Crystal  Space group  Theory  Photon energy hν at the 1 per micron onset of direct absorption [eV]  Calculated optical absorption onset relative to Eg [eV]  Photon energy hν at the 10 per micron onset of direct absorption [eV]  Direct optical absorption coefficient α at λ = 589 nm [per μm]  Ideal solar cell efficiency η (thickness L = 0.5 μm, direct absorption) [%]
HgCd(CO3)2  No. 15  r2SCAN shifted to the HSE06 gap  4.03  0.82  5.10  0.00  0.3
C10H12F6NO2P  No. 2  r2SCAN+rVV10 shifted to the HSE06 gap  3.03  0.05  3.16  0.00  3.7
Sr2ScF7  P21/c  r2SCAN shifted to the HSE06 gap  9.04  0.03  9.07  0.00  0.0
C18H24CuN6O6  P-1  r2SCAN+rVV10 shifted to the HSE06 gap  3.59  0.06  5.38  0.00  0.5
Na4Pa3UN8  No. 166  r2SCAN shifted to the HSE06 gap  3.15  0.02  4.78  0.00  2.8